compound & method & remark & result \\
\hline
iron-cobalt-tantalum metallic glass (73 at.% Fe, 15 at.% Co and 12 at.% Ta) & r2SCAN & a learned potential made the glass; some cells are partly ordered & harmonic lattice specific heat CV at 500 K 0.338 J g⁻¹ K⁻¹; harmonic lattice specific heat CV at 600 K 0.341 J g⁻¹ K⁻¹ \\
a-(Sc0.5Y0.5)2O3 & r2SCAN+rVV10 & a learned potential made the glass & harmonic lattice specific heat CV at 100 K 0.208 J g⁻¹ K⁻¹; harmonic lattice specific heat CV at 150 K 0.333 J g⁻¹ K⁻¹; harmonic lattice specific heat CV at 200 K 0.426 J g⁻¹ K⁻¹; harmonic lattice specific heat CV at 250 K 0.492 J g⁻¹ K⁻¹; harmonic lattice specific heat CV at room temperature 0.538 J g⁻¹ K⁻¹; harmonic lattice specific heat CV at 400 K 0.593 J g⁻¹ K⁻¹ \\